DFT results

Q: What does PET-OMat-S (machine-learned potential) give for tetragonal Ba2Mg3Sb2O2 (I4/mmm)?
A: The bulk modulus B is 50 GPa.

Task: estimate the r2SCAN meta-GGA result for cubic YRhP (P213).
Answer: bulk modulus B 133 GPa

Task: estimate the r2SCAN+rVV10 result for C17H18O3 (P-1).
Answer: bulk modulus B 14 GPa